Au7Ag in Fm-3m by PET-OMat-S (machine-learned potential) → conventional cell volume 573.4 Å³, number of formula units Z 4